Simulation summary

We ran r²SCAN+rVV10 on the (101) Rb₂SCl₄ surface (I4/mmm) and found that its valence band maximum below the vacuum level is 5.50 eV.

When MgMn₄O₈ (Imm2) is calculated with r²SCAN+U, the formation energy relative to the convex hull is 60 meV atom⁻¹ and the theoretical density is 4.31 g/cm³.

We ran r²SCAN + spin-orbit coupling on holes in SrBi2O4 (C2/m) and found that its largest ratio of power factor to scattering time at 300 K is 16 ×10¹⁰ W/(m K² s), its largest ratio of power factor to scattering time at 600 K is 22 ×10¹⁰ W/(m K² s) and its largest ratio of power factor to scattering time at 900 K is 22 ×10¹⁰ W/(m K² s).

We ran BEEF-vdW on Ce2IrGe (P21/m) and found that its N(E) within ~0.2 eV of EF is 2.201 states/eV per atom, its spin polarization around the Fermi energy is 52.61 % and its largest on-site spin moment is 0.474 Bohr magnetons.

When Mg₆STeSe₄ (C2/m) is calculated with PBEsol, the formation energy from the elements is -1.20 eV/atom.

When a neutral Te vacancy defect (Vac_Te) in ordered Hg₀.₅Cd₀.₅Te (P-4m2) (tellurium chemical potential at its upper limit) is calculated with r²SCAN+rVV10, the net moment change is 0.0 Bohr magnetons.

We ran r2SCAN on Sr₂ZnSbAs (Cmc2₁) and found that its mean atomic volume is 30.2 Å3/atom.

We ran r²SCAN + spin-orbit coupling on Ba₃BiN (P6₃/mmc) (remark: The undoped crystal's own electrons and holes change the coefficient by 10 μV/K or more up to 10¹⁸ per cm³ at 900 K, and the second set's often at heavier doping and lower temperature too. Those values hang on the gap, and on giving electrons and holes the same relaxation time. r2SCAN usually makes a gap too narrow. HSE06 gives these bands a gap of 0.99 eV) and found that its intrinsic σ/τ at 600 K is 0.0024 ×10¹⁸ per Ω m s and its intrinsic σ/τ at 900 K is 0.056 ×10¹⁸ per Ω m s.

When Sc(NH3)Br3 (P-1) is calculated with r²SCAN+rVV10, the E(VB) − E(VB−1) is 0.03 eV.

We ran HSE06+D3 on P (R-3m) (under 2 GPa) and found that its softest optical mode frequency at q = 0 (negative if unstable) is 41.49 cm-1.

We ran r2SCAN on Co2Rh2Pt (C2/m) and found that its formation energy from the elements is -0.02 eV/atom.

We ran r2SCAN on Y₂MnRuSi₂ (P-4m2) and found that its hyperbolic bandwidth is 0.00 eV and its mean interband ε″ (800–2500 nm) is 26.

When InGa₂BAs₂P₂ (Cm) is calculated with r²SCAN+D3(BJ)-ATM+SOC, the calculated E_gap is 0.59 eV.

We ran r²SCAN+rVV10 on Pd₂ZrSe₃ (P2₁/m) and found that its formation energy from the elements is -0.78 eV/atom.

We ran HSE06 + spin-orbit coupling on n-type carriers in Bi₃ScO₇ (C222₁) and found that its Seebeck coefficient (1e+18 cm⁻³ doping, 900 K) is -55 μV K⁻¹, its Seebeck coefficient (1e+19 cm⁻³ doping, 900 K) is -61 μV K⁻¹, its Seebeck coefficient (1e+20 cm⁻³ doping, 900 K) is -111 μV K⁻¹ and its Seebeck coefficient (1e+21 cm⁻³ doping, 900 K) is -105 μV K⁻¹.

When BaAu₂GeTe₂S₂ (C2) is calculated with r²SCAN+rVV10, the inverse volume compressibility is 24.9 GPa.